Calculated properties

Formula; Space group; Method; Remark; Result
Ba2Mg; #139; DFT (LDA); doubtful: it relaxed to a cell whose proportions differ from the given one's by over 8%; "conventional cell volume 244.6 Å³; number of atoms in the cell 6"
Zr2TaNb2N5; #44; DFT (PBE); -; cell volume V (Z = 2) 226.2 Å³
In3PtSn8; #221; r²SCAN+SOC; -; "unit cell volume 342.0 Å³; number of atoms in the cell 12"
CdPtInPb; #216; PET-OMat-S (machine-learned potential); -; cell volume V (Z = 4) 364.5 Å³
Ag2ZnSiO4; Pc; SG4; -; conventional cell volume (16 atoms) 205.1 Å³
TaV2Ge6; #21; DFT (r2SCAN); -; volume of the conventional unit cell (18 atoms) 270.5 Å³
SnHg2Cd2S5; #44; r²SCAN-L; -; unit-cell volume (Z = 2) 551.8 Å³
sulvanite copper niobium selenide; -; r²SCAN+D4; -; unit cell volume (8 atoms) 177.8 Å³